DFT results

1. rhombohedral WCrF₆ [R-3, rhombohedral]: r2SCAN+U magnetization M 0.00 μ_B/atom